BaSrZn2O2Se2 [P3m1, trigonal], T/K = 300 by DFT (r2SCAN) => lattice thermal conductivity 3.6 W/(m K), isotopically pure lattice thermal conductivity 3.6 W/(m K), lattice thermal conductivity in 100 nm grains 2.6 W/(m K), lattice thermal diffusivity 2.1 mm²/s, isochoric heat capacity 1.73 MJ/(m³ K), heat capacity weighted anharmonic linewidth percent of frequency 1.7
inverse spinel NiMn2O4 [Imma, orthorhombic], T/K = 300 by r²SCAN+U => lattice thermal conductivity (a) 23 W/(m K), lattice thermal conductivity (b) 18 W/(m K), lattice thermal conductivity (c) 18 W/(m K)
GeP2 [Pbam], at 300 K by r²SCAN+rVV10 => lattice thermal conductivity 22 W/(m K), isotopically pure lattice thermal conductivity 25 W/(m K), lattice thermal conductivity in 100 nm grains 11 W/(m K), lattice thermal diffusivity 13 mm²/s, isochoric heat capacity 1.69 MJ/(m³ K), heat capacity weighted anharmonic linewidth percent of frequency 0.33
MnTiGeO6 [P42nm], at 300 K by r²SCAN+U => lattice thermal conductivity (a) 17 W/(m K), lattice thermal conductivity (b) 17 W/(m K), lattice thermal conductivity (c) 21 W/(m K)
Hf2MoO6 [P-1, triclinic], T/K = 600 by r²SCAN+U => lattice thermal conductivity (a) 12 W/(m K), lattice thermal conductivity (b) 7.2 W/(m K), lattice thermal conductivity (c) 8.3 W/(m K)
PbAlIO6 [P312, trigonal], T/K = 600 by DFT (r2SCAN) => lattice thermal conductivity (a) 3.3 W/(m K), lattice thermal conductivity (b) 3.3 W/(m K), lattice thermal conductivity (c) 1.6 W/(m K)
P2S3 [Pmn21, orthorhombic], T/K = 300 by r²SCAN+rVV10 => lattice thermal conductivity 4.2 W/(m K), isotopically pure lattice thermal conductivity 4.2 W/(m K), lattice thermal conductivity in 100 nm grains 3.4 W/(m K), lattice thermal diffusivity 2.9 mm²/s, isochoric heat capacity 1.42 MJ/(m³ K), heat capacity weighted anharmonic linewidth percent of frequency 1.2
CsVN2 [Fd-3m, cubic], T/K = 300 by DFT (r2SCAN) => lattice thermal conductivity 8.2 W/(m K), isotopically pure lattice thermal conductivity 8.2 W/(m K), lattice thermal conductivity in 100 nm grains 7.6 W/(m K), lattice thermal diffusivity 4.5 mm²/s, isochoric heat capacity 1.82 MJ/(m³ K), heat capacity weighted anharmonic linewidth percent of frequency 2.4
BaTi2O5 [C2, monoclinic], T/K = 300 by DFT (r2SCAN) => lattice thermal conductivity (a) 2.8 W/(m K), lattice thermal conductivity (b) 3.1 W/(m K), lattice thermal conductivity (c) 2.5 W/(m K) [experiment: thermal conductivity 0.0302 W/(cm K) (328.3 K)]
Ag3CuF8 [R-3m, rhombohedral], T/K = 300 by DFT (r2SCAN) (remark: metallic, and in good metals electrons carry most of the heat; the lattice part leaves out scattering by electrons, so may be too high) => lattice thermal conductivity 2.6 W/(m K), isotopically pure lattice thermal conductivity 2.6 W/(m K), lattice thermal conductivity in 100 nm grains 2.3 W/(m K), lattice thermal diffusivity 0.89 mm²/s, isochoric heat capacity 2.91 MJ/(m³ K), heat capacity weighted anharmonic linewidth percent of frequency 4.3
KNa3WO5 [C2/m, monoclinic], T/K = 300 by DFT (r2SCAN) => lattice thermal conductivity (a) 2.1 W/(m K), lattice thermal conductivity (b) 2.1 W/(m K), lattice thermal conductivity (c) 1.6 W/(m K)
CrZrO4 [P2/c, monoclinic], T/K = 300 by r²SCAN+U => lattice thermal conductivity (a) 10 W/(m K), lattice thermal conductivity (b) 6.9 W/(m K), lattice thermal conductivity (c) 10 W/(m K)
BaZn3Sn4O12 [Im-3], at 300 K by DFT (r2SCAN) => lattice thermal conductivity 6.2 W/(m K), isotopically pure lattice thermal conductivity 6.6 W/(m K), lattice thermal conductivity in 100 nm grains 4.5 W/(m K), lattice thermal diffusivity 2.2 mm²/s, isochoric heat capacity 2.77 MJ/(m³ K), heat capacity weighted anharmonic linewidth percent of frequency 2.0
InRuO4 [P2/c], at 300 K by DFT (r2SCAN) => lattice thermal conductivity (a) 13 W/(m K), lattice thermal conductivity (b) 12 W/(m K), lattice thermal conductivity (c) 17 W/(m K)
ordered Hg0.5Cd0.5Se [P3m1, trigonal], T/K = 300 by r²SCAN+rVV10 => lattice thermal conductivity (a) 0.95 W/(m K), lattice thermal conductivity (b) 0.95 W/(m K), lattice thermal conductivity (c) 0.66 W/(m K)
Sr2Hf3S8 [C2/m, monoclinic], T/K = 600 by r²SCAN+rVV10 => lattice thermal conductivity (a) 1.5 W/(m K), lattice thermal conductivity (b) 1.7 W/(m K), lattice thermal conductivity (c) 2.1 W/(m K)
Co7NiSi16 [Fm-3m, cubic], T/K = 600 by DFT (r2SCAN) (remark: metallic, and in good metals electrons carry most of the heat; by r2SCAN, their part is 79 W/(m K) at 300 K; the lattice part leaves out scattering by electrons, so may be too high) => lattice thermal conductivity 11 W/(m K), isotopically pure lattice thermal conductivity 11 W/(m K), lattice thermal conductivity in 100 nm grains 8.6 W/(m K), lattice thermal diffusivity 3.5 mm²/s, isochoric heat capacity 3.16 MJ/(m³ K), heat capacity weighted anharmonic linewidth percent of frequency 1.5
K2NiAs2 [Cmcm, orthorhombic], T/K = 300 by r²SCAN+rVV10 => lattice thermal conductivity 1.1 W/(m K), isotopically pure lattice thermal conductivity 1.1 W/(m K), lattice thermal conductivity in 100 nm grains 0.90 W/(m K), lattice thermal diffusivity 0.73 mm²/s, isochoric heat capacity 1.55 MJ/(m³ K), heat capacity weighted anharmonic linewidth percent of frequency 4.1
PrBr3 [P63/m, hexagonal], T/K = 600 by r²SCAN+rVV10 => lattice thermal conductivity (a) 0.77 W/(m K), lattice thermal conductivity (b) 0.77 W/(m K), lattice thermal conductivity (c) 1.5 W/(m K)
In2CrTiF8 [P-1, triclinic], T/K = 300 by r²SCAN+U+rVV10 => lattice thermal conductivity (a) 1.6 W/(m K), lattice thermal conductivity (b) 0.99 W/(m K), lattice thermal conductivity (c) 2.0 W/(m K)
SrMnO(BO3) [Pnma], at 600 K by r²SCAN+U => lattice thermal conductivity 1.9 W/(m K), isotopically pure lattice thermal conductivity 2.0 W/(m K), lattice thermal conductivity in 100 nm grains 1.7 W/(m K), lattice thermal diffusivity 0.61 mm²/s, isochoric heat capacity 3.07 MJ/(m³ K), heat capacity weighted anharmonic linewidth percent of frequency 5.7
BeB2C2 [Pmmn, orthorhombic], T/K = 300 by DFT (r2SCAN) => lattice thermal conductivity (a) 160 W/(m K), lattice thermal conductivity (b) 43 W/(m K), lattice thermal conductivity (c) 160 W/(m K)
Ce3Cu3Sb4 [I-43d, cubic], T/K = 600 by DFT (r2SCAN) => lattice thermal conductivity 1.3 W/(m K), isotopically pure lattice thermal conductivity 1.3 W/(m K), lattice thermal conductivity in 100 nm grains 1.1 W/(m K), lattice thermal diffusivity 0.77 mm²/s, isochoric heat capacity 1.74 MJ/(m³ K), heat capacity weighted anharmonic linewidth percent of frequency 2.7
SrAuF6 [P-1, triclinic], T/K = 300 by DFT (r2SCAN) => lattice thermal conductivity 1.7 W/(m K), isotopically pure lattice thermal conductivity 1.7 W/(m K), lattice thermal conductivity in 100 nm grains 1.5 W/(m K), lattice thermal diffusivity 0.62 mm²/s, isochoric heat capacity 2.69 MJ/(m³ K), heat capacity weighted anharmonic linewidth percent of frequency 5.0
CoNiSi4 [P4/mmm, tetragonal], T/K = 600 by DFT (r2SCAN) (remark: metallic, and in good metals electrons carry most of the heat; by r2SCAN, their part is 120 W/(m K) at 300 K; the lattice part leaves out scattering by electrons, so may be too high) => lattice thermal conductivity (a) 18 W/(m K), lattice thermal conductivity (b) 18 W/(m K), lattice thermal conductivity (c) 17 W/(m K)
FeIn(AsO4)2 [I-4m2, tetragonal], T/K = 600 by r²SCAN+U => lattice thermal conductivity 2.1 W/(m K), isotopically pure lattice thermal conductivity 2.1 W/(m K), lattice thermal conductivity in 100 nm grains 2.0 W/(m K), lattice thermal diffusivity 0.64 mm²/s, isochoric heat capacity 3.28 MJ/(m³ K), heat capacity weighted anharmonic linewidth percent of frequency 7.6
monoclinic Y2MoO6, T/K = 300 by DFT (r2SCAN) => lattice thermal conductivity 3.0 W/(m K), isotopically pure lattice thermal conductivity 3.0 W/(m K), lattice thermal conductivity in 100 nm grains 2.5 W/(m K), lattice thermal diffusivity 1.2 mm²/s, isochoric heat capacity 2.48 MJ/(m³ K), heat capacity weighted anharmonic linewidth percent of frequency 2.4
Ni2O(SO4) [C2/m, monoclinic], T/K = 300 by r²SCAN+U => lattice thermal conductivity (a) 1.8 W/(m K), lattice thermal conductivity (c) 1.2 W/(m K)
LuBiO2 [R-3m], at 600 K by DFT (r2SCAN) (remark: metallic, and in good metals electrons carry most of the heat; the lattice part leaves out scattering by electrons, so may be too high) => lattice thermal conductivity (a) 3.4 W/(m K), lattice thermal conductivity (b) 3.4 W/(m K), lattice thermal conductivity (c) 3.2 W/(m K)
Cu2MgSiS4 [I-42m], at 600 K by DFT (r2SCAN) => lattice thermal conductivity (a) 2.9 W/(m K), lattice thermal conductivity (b) 2.9 W/(m K), lattice thermal conductivity (c) 2.2 W/(m K)
Ba2CdS3 [Pnma, orthorhombic], T/K = 300 by r²SCAN+rVV10 => lattice thermal conductivity 2.0 W/(m K), isotopically pure lattice thermal conductivity 2.0 W/(m K), lattice thermal conductivity in 100 nm grains 1.4 W/(m K), lattice thermal diffusivity 1.4 mm²/s, isochoric heat capacity 1.41 MJ/(m³ K), heat capacity weighted anharmonic linewidth percent of frequency 2.2
ZnMnIn4S8 [Cm], at 600 K by r²SCAN+rVV10 => lattice thermal conductivity 2.3 W/(m K), isotopically pure lattice thermal conductivity 2.3 W/(m K), lattice thermal conductivity in 100 nm grains 1.7 W/(m K), lattice thermal diffusivity 1.3 mm²/s, isochoric heat capacity 1.75 MJ/(m³ K), heat capacity weighted anharmonic linewidth percent of frequency 4.9